Simulation summary

Within r2SCAN with HSE06 band edges, Co replacing Hg (CoHg) in orthorhombic BeHgS2 (space group Pna2_1) (in the growth environment that most promotes this defect) (remark: further charges may be stable) is found to have a defect formation energy at the valence band maximum (q = +3) of 0.81 eV, a defect formation energy at the valence band maximum (q = +2) of 0.55 eV, a defect formation energy at the valence band maximum (q = +1) of 0.06 eV, a defect formation energy at the valence band maximum (q = 0) of 0.24 eV, a defect formation energy at the valence band maximum (q = -1) of 2.68 eV and a defect formation energy at the valence band maximum (q = -2) of 5.95 eV. Within r2SCAN+rVV10 with HSE06 band edges, interstitial Si in Ca2SiSe4 (space group Pnma) (in the growth that favours it most) is found to have a defect formation energy at the valence band maximum (q = -2) of 8.24 eV. Te on Cd's site in Cd5TeS4 (space group I-4m2) (site 2a at 0 0 0, in the growth that favours it most) was studied in r2SCAN+rVV10 with HSE06 band edges (remark: further charges may be stable), where its defect formation energy at the valence band maximum (q = +2) equals 1.85 eV, its defect formation energy at the valence band maximum (q = +1) equals 1.74 eV, its defect formation energy at the valence band maximum (q = 0) equals 2.09 eV, its defect formation energy at the valence band maximum (q = -1) equals 3.35 eV and its defect formation energy at the valence band maximum (q = -2) equals 4.84 eV. Within r2SCAN with HSE06 band edges, Mg replacing Al (MgAl) in monoclinic Al4Y2Sr6O15 (space group C2) (growth environment most conducive to this defect, lattice site 4c (0.19, 0.05, 0.76)) is found to have a defect formation energy at the valence band maximum (q = +1) of 1.00 eV, a defect formation energy at the valence band maximum (q = 0) of 1.71 eV and a defect formation energy at the valence band maximum (q = -1) of 3.05 eV. Mg on Nd's site in KNaNdTaO5 (space group P4/nmm) (in the growth that favours it most) was studied in r2SCAN with HSE06 band edges (remark: further charges may be stable), where its defect formation energy at the valence band maximum (q = +1) equals 1.93 eV, its defect formation energy at the valence band maximum (q = 0) equals 3.04 eV and its defect formation energy at the valence band maximum (q = -1) equals 4.02 eV. Within r2SCAN+rVV10 with HSE06 band edges, Er at the In position in zinc-blende InP (growth conditions giving the lowest defect formation energy) is found to have a defect formation energy at the valence band maximum (q = 0) of 1.65 eV. A Mo vacancy (VMo) in hexagonal ordered W0.25Mo0.75Se2 (space group P-6m2) (Wyckoff position 2h (1/3, 2/3, 0.25), at the chemical potential limit that most favours the defect) was studied in r2SCAN+rVV10 with HSE06 band edges, where its defect formation energy at the valence band maximum (q = 0) equals 3.66 eV, its defect formation energy at the valence band maximum (q = -1) equals 4.03 eV and its defect formation energy at the valence band maximum (q = -4) equals 5.92 eV. Within r2SCAN+rVV10 with HSE06 band edges, an interstitial H atom (H_i) in orthorhombic K2GeAs2 (space group Ibam) (in the growth environment that most promotes this defect) is found to have a defect formation energy at the valence band maximum (q = +1) of 0.63 eV. A H vacancy (VH) in laurionite-type PbOHI (μ_i fixed by the host's decomposition phases) was studied in r2SCAN with HSE06 band edges (remark: further charges may be stable), where its defect formation energy at the valence band maximum (q = -1) equals 2.23 eV. As replacing S (AsS) in monoclinic Se2S (space group C2) (in the growth environment that most promotes this defect) was studied in r2SCAN+rVV10 with HSE06 band edges, where its defect formation energy at the valence band maximum (q = +1) equals 1.33 eV and its defect formation energy at the valence band maximum (q = -1) equals 1.69 eV. Sm on Y's site in Y4Si2O7S3 (space group I41/amd) (site 16h at 0 0.01 0.34, in the growth that favours it most) was studied in r2SCAN with HSE06 band edges, where its defect formation energy at the valence band maximum (q = 0) equals 0.03 eV. Within r2SCAN with HSE06 band edges, F replacing O (FO) in tetragonal SrTe3O8 (space group P4_2/m) (8k position, fractional coordinates 0.19, 0.59, 0.19, growth optimized for forming this defect) is found to have a defect formation energy at the valence band maximum (q = +1) of -1.31 eV, a defect formation energy at the valence band maximum (q = 0) of 1.52 eV and a defect formation energy at the valence band maximum (q = -1) of 3.53 eV. Be on B's site in Cs3B6H12Se4Br (space group P63mc) (site 6c at 0.44 0.56 0.67, in equilibrium with the phases into which the crystal would decompose) was studied in r2SCAN with HSE06 band edges (remark: further charges may be stable), where its defect formation energy at the valence band maximum (q = +1) equals 0.53 eV and its defect formation energy at the valence band maximum (q = -1) equals 4.83 eV. Within r2SCAN+rVV10 with HSE06 band edges, Br replacing Se (BrSe) in α-GeSe (space group Pnma) (in the growth environment that most promotes this defect) is found to have a defect formation energy at the valence band maximum (q = +1) of 0.37 eV and a defect formation energy at the valence band maximum (q = -1) of 2.81 eV. A Cu vacancy (VCu) in orthorhombic SnCdCu2Te2S2 (space group Fmm2) (in the growth environment that most promotes this defect) was studied in r2SCAN+rVV10 with HSE06 band edges, where its defect formation energy at the valence band maximum (q = 0) equals 0.45 eV and its defect formation energy at the valence band maximum (q = -1) equals 0.48 eV. Within r2SCAN with HSE06 band edges, Mg replacing Tb (MgTb) in hexagonal SnCuTb3S7 (space group P6_3) (in the growth environment that most promotes this defect) (remark: further charges may be stable) is found to have a defect formation energy at the valence band maximum (q = +1) of 1.82 eV, a defect formation energy at the valence band maximum (q = 0) of 1.76 eV and a defect formation energy at the valence band maximum (q = -1) of 2.43 eV. A native Se interstitial (Se_i) in rhombohedral ordered CdSe0.2S0.8 (space group R3m) (in the growth environment that most promotes this defect) was studied in r2SCAN+rVV10 with HSE06 band edges, where its defect formation energy at the valence band maximum (q = +2) equals 1.34 eV, its defect formation energy at the valence band maximum (q = +1) equals 1.40 eV, its defect formation energy at the valence band maximum (q = 0) equals 1.74 eV and its defect formation energy at the valence band maximum (q = -1) equals 4.27 eV. Nb replacing Si (NbSi) in monoclinic MgSiAsP (space group Cc) (in the growth environment that most promotes this defect) was studied in r2SCAN with HSE06 band edges, where its defect formation energy at the valence band maximum (q = +1) equals 1.58 eV, its defect formation energy at the valence band maximum (q = 0) equals 2.45 eV, its defect formation energy at the valence band maximum (q = -1) equals 4.21 eV and its defect formation energy at the valence band maximum (q = -2) equals 6.98 eV. Mg replacing Sc (MgSc) in rhombohedral WScN3 (space group R3c) (μ_i fixed by the host's decomposition phases) was studied in r2SCAN with HSE06 band edges, where its defect formation energy at the valence band maximum (q = +3) equals -1.36 eV, its defect formation energy at the valence band maximum (q = +2) equals 0.40 eV and its defect formation energy at the valence band maximum (q = -1) equals 2.77 eV. Hf replacing Ac (HfAc) in hexagonal AcCl3 (space group P6_3/m) (in the growth environment that most promotes this defect) was studied in r2SCAN+rVV10 with HSE06 band edges (remark: further charges may be stable), where its defect formation energy at the valence band maximum (q = +1) equals -1.99 eV, its defect formation energy at the valence band maximum (q = 0) equals 1.98 eV, its defect formation energy at the valence band maximum (q = -1) equals 7.46 eV, its defect formation energy at the valence band maximum (q = -2) equals 13.52 eV and its defect formation energy at the valence band maximum (q = -3) equals 20.01 eV. Within r2SCAN+rVV10 with HSE06 band edges, N replacing S (NS) in monoclinic InAgTeS (space group Cc) (in the growth environment that most promotes this defect) is found to have a defect formation energy at the valence band maximum (q = 0) of 3.56 eV and a defect formation energy at the valence band maximum (q = -1) of 3.60 eV. Within r2SCAN with HSE06 band edges, O vacancy in Ca2MgWO6 (space group P21/c) (site 4e at 0.26 0.72 0.45, in the growth that favours it most) (remark: further charges may be stable) is found to have a defect formation energy at the valence band maximum (q = +2) of -5.10 eV, a defect formation energy at the valence band maximum (q = +1) of -1.45 eV and a defect formation energy at the valence band maximum (q = 0) of 2.79 eV. Within r2SCAN with HSE06 band edges, Li on Ca's site in CaAgP (space group P-62m) (in the growth that favours it most) is found to have a defect formation energy at the valence band maximum (q = 0) of 0.25 eV and a defect formation energy at the valence band maximum (q = -1) of 0.28 eV. Within r2SCAN+rVV10 with HSE06 band edges, N replacing O (NO) in kermesite (Sb2OS2) (Wyckoff 2i, x = 0.07, y = 0.91, z = 0.07, growth conditions giving the defect its lowest formation energy) is found to have a defect formation energy at the valence band maximum (q = +2) of 2.20 eV, a defect formation energy at the valence band maximum (q = 0) of 2.94 eV and a defect formation energy at the valence band maximum (q = -1) of 3.46 eV.